Calculated properties

Crystal  Space group  Case  Theory  Polarization anisotropy of the absorption onset [eV]  abs. coeff. (589 nm) [per μm]  Maximum theoretical power conversion efficiency (PCE) of a solar absorber layer 500 nm thick [%]  ion-clamped dielectric constant within the independent-particle approximation (IPA)
orthorhombic SrV₃O₇  Pmmn, #59  gap: own, wavelength: 589, thickness: 500  r2SCAN+U with independent particles and r2SCAN+U's gap  0.51  0.00  14.3  4.27